Crystal; Space group; System; Theory; Cleavage energy E_cl [J/m^2]
NbS₂; P3̄m1; sheet, 3 layers; vdW-DF; 0.4
GeSb₂Se₄; R3m; sheet, 1 layer; r2SCAN+rVV10; 0.3
Bi₃SbTe₆; Pm; sheet, 1 layer; rev-vdW-DF2; 0.3
GeSSe; P3m1; sheet, 1 layer; MACE-MPA-0+D3(BJ) (machine-learned potential); 0.5
alpha-GeSe; Pnma; sheet, 3 layers; DFT-LDA; 0.5
r-BN; R3m; sheet, 4 layers; r2SCAN+rVV10; 0.4
InScSe₃; P3m1; sheet, 1 layer; PET-MAD-S 1.6+D3(BJ) (machine-learned potential); 0.4
ZrSnS2Se2; Pm; sheet, 1 layer; PBE+D3(BJ); 0.4
TiZrHf₂N₄Br₄; Fmm2; sheet, 2 layers; r2SCAN+D3(BJ); 0.3
CdI2-type HfSe₂; -; sheet, 5 layers; SevenNet-l3i5+D3(BJ) (machine-learned potential); 0.4
MoReS4; Pmma; sheet, 2 layers; PBE+D3(BJ); 0.6
CuScAsCl; R3m; sheet, 2 layers; PBE+D3(BJ); 0.4
ZrHfSe₂Te₂; Pm; sheet, 2 layers; PBE+D3(BJ); 0.5
Sb₂SeTe₂; R3m; sheet, 2 layers; PET-OMat-S+D3(BJ) (machine-learned potential); 0.4
Sn2Ge2Se3Te; Pm; sheet, 2 layers; rev-vdW-DF2; 0.5
BiSbSe2Te; R3m; sheet, 1 layer; PBE+D3(BJ); 0.5
GeSiP₂; Cm; sheet, 2 layers; MACE-MPA-0+D3(BJ) (machine-learned potential); 0.5
In2SeS; P3m1; sheet, 2 layers; PBE+D3(BJ); 0.3
Janus PtSSe; P3m1; sheet, 2 layers; optB88-vdW; 0.5
CdCl₂; R3̄m; sheet, 5 layers; PBE+D3(BJ); 0.2
Nb₂O₅; P2₁/m; sheet, 2 layers; PET-OMat-S+D3(BJ) (machine-learned potential); 0.5
Ge₂Sb₂S₅; P3̄m1; sheet, 2 layers; rev-vdW-DF2; 0.3
Ti₂Te₂P; R3̄m; sheet, 1 layer; r2SCAN+D3(BJ); 0.4
CuCa₂O₂Br₂; I4/mmm; sheet, 3 layers; r2SCAN+D3(BJ); 0.3